Calculated properties

1. SmFeSi (P4/nmm, tetragonal): PET-OMat-S (machine-learned potential) energy of formation -0.60 eV/atom
2. AlB2-type YSi2(11-20) deposited on Ti3Se4(10-10): r2SCAN+rVV10 shortest distance across 2.43 Å, contact potential 0.18 eV
3. BiSiTe3 (P-31m, trigonal): r2SCAN+rVV10 bulk over shear modulus 1.85, longitudinal sound speed 2.56 km/s, transverse sound speed 1.43 km/s, mean sound speed 1.60 km/s, Debye temperature 147 K, minimum lattice thermal conductivity 0.29 W/(m K)
4. ZnCr2ZrSe6 (P-3m1): r2SCAN+rVV10 (remark: the magnetic order is undecided) net moment 0.60 μB/atom
5. sodium lutetium sulfide (R-3m, rhombohedral), nitrogen replacing sulfur (NS), optimal growth conditions for forming the defect: r2SCAN with HSE06 band edges formation energy with Fermi level at valence band top (charge +2) 1.19 eV, formation energy with Fermi level at valence band top (charge 0) 2.30 eV, formation energy with Fermi level at valence band top (charge -1) 3.07 eV
6. 4H-zinc sulphide, sulfur on the zinc site (SZn), Wyckoff site 2b, x = 1/3, y = 2/3, z = 0.25: DD-RSH-CAM zero phonon line (hole capture at charge -1) 2.53 eV, relaxation energy (hole capture at charge -1) 1.19 eV, mean phonon energy (hole capture at charge -1) 24 meV, lower bound on the Huang Rhys factor (hole capture at charge -1) 50.3, classical barrier to nonradiative capture (hole capture at charge -1) 0.38 eV, emission peak if radiative (hole capture at charge -1) 1.34 eV
7. SrBi2O4 (C2/m), +2% uniaxial strain along [001], other dimensions held: rVV10 lowest optical phonon at the zone centre (negative if imaginary) 36.32 cm⁻¹
8. chalcopyrite zinc germanium arsenide, uniaxially strained by -2% along [100]: r2SCAN energy relative to the unstrained cell 2.219 meV/atom, uniaxial stress, positive in tension -1.550 GPa
9. La6GaSb2 (P-62m, hexagonal): r2SCAN computed band gap 0.00 eV
10. iron distannide (Fm-3m, cubic): r2SCAN energy of formation 0.21 eV/atom
11. TlCuHfTe2Se (Cmcm, orthorhombic): r2SCAN+rVV10 electrons per atom (filled shells, Tl 6s) 1.9, band centre from the valence band top (filled shells, Tl 6s) -5.41 eV, electrons per atom (filled shells, Tl 6p) 1.1, electrons per atom (filled shells, Cu 3d) 9.7, band centre from the valence band top (filled shells, Cu 3d) -2.74 eV, electrons per atom (filled shells, Hf 5d) 2.8
12. La2NiPt3Si4 (P-4m2, tetragonal): r2SCAN mean Bader basin volume (La) 19.9 Å³, mean Bader basin volume (Ni) 14.6 Å³, mean Bader basin volume (Pt) 23.8 Å³, mean Bader basin volume (Si) 13.2 Å³